First-principles data

When Pt5AlP (P4/mmm) is calculated with PBEsol, the volume is 14.8 Å^3/atom.